r2SCAN+U gives NaLi2CrF6 [R3] a mean spins with what they induce (Cr) of 3 μB.
r2SCAN+U predicts that EuB$_{2}$H$_{6}$ [C2/m] has a mean spins with what they induce (Eu) of 7 μB.
r2SCAN+U+rVV10 predicts that Fe$_{2}$CuCl$_{6}$ [Cc] has a mean spins with what they induce (Cu) of 1 μB.
r²SCAN gives Al$_{4}$Mn$_{2}$Sc [I4/mmm] (remark: With all its spins parallel, the crystal lies 16 meV per spin above this order in r2SCAN, which is far less than in the model. So its spins don't follow the model, and none of these values can be relied on) a mean spins with what they induce (Mn) of 2.28 μB.
r²SCAN predicts that VCoNiPt [Pmmm] has a mean spins with what they induce (V) of 1.59 μB and a mean spins with what they induce (Co) of 1.49 μB.
r2SCAN+U gives FeLiRb$_{2}$F$_{6}$ [Fm$\bar{3}$m] a mean spins with what they induce (Fe) of 5 μB.
r²SCAN predicts that CuCoLa$_{2}$N [P4/mmm] has a mean spins with what they induce (Co) of 1.13 μB.
r2SCAN+U+rVV10 gives Au$_{2}$MnCl$_{8}$ [C2/c] a mean spins with what they induce (Mn) of 5 μB.
r²SCAN predicts that VRhPt [C2/m] has a mean spins with what they induce (V) of 0.73 μB.
r2SCAN+U predicts that WCuO$_{4}$ [P2$_{1}$/c] has a mean spins with what they induce (Cu) of 1 μB.
r2SCAN+U predicts that FeCoLi$_{2}$O$_{4}$ [C2/c] has a mean spins with what they induce (Co) of 4 μB and a mean spins with what they induce (Fe) of 5 μB.
r2SCAN+U predicts that EuCd2Sb2 [P-3m1, no. 164] has a mean spins with what they induce (Eu) of 6.98 μB.
r²SCAN predicts that Ir$_{4}$Cu$_{3}$CaO$_{12}$ [Im$\bar{3}$] has a mean spins with what they induce (Cu) of 0.57 μB and a mean spins with what they induce (Ir) of 0.65 μB.
r²SCAN gives La2CoGe [P21/m] a mean spins with what they induce (Co) of 0.95 μB.
r²SCAN gives AgSeO3 [P21/m, no. 11] a mean spins with what they induce (Ag) of 0.42 μB.
r²SCAN gives Fe$_{2}$Rb$_{3}$S$_{4}$ [Pnma] a mean spins with what they induce (Fe) of 4.19 μB.